DFT results

crystal	space group	system	method	remark	work function Φ [eV]
VFe	Pm-3m	(110) surface	DFT (r2SCAN)	-	4.6
ZnSnO3 (zinc tin oxide)	-	atomically thin sheet, two layers, parallel, O over a deeper O	r²SCAN+rVV10	doubtful	5.5
V4O7 (vanadium oxide)	P-1	(134)-oriented surface, terminated by 3 O (out of 7 O), with a half layer of V, 4 O (out of 7 O) and 7 O beneath	DFT (r2SCAN)	-	4.5
Mo2PtC (molybdenum platinum carbide)	P-3m1	(10-10)-oriented surface, 10.0 Å film	hybrid DFT (HSE06)	-	4.1
TiGe (titanium germanide)	Pnma	(110)-oriented surface	r²SCAN+rVV10	-	4.1
Sc3Rh	Pnma	(010) surface, 8.4 Å film	r²SCAN+SOC	-	3.0
Zr5Ni4Al	P4/m	(100) surface, ending in Zr over Ni	DFT (r2SCAN)	-	3.7
Sm2Co7B3 (samarium cobalt boride)	P6/mmm	(10-11)-oriented surface, terminated by B (out of CoB), with 3 Co beneath	DFT (r2SCAN)	-	3.9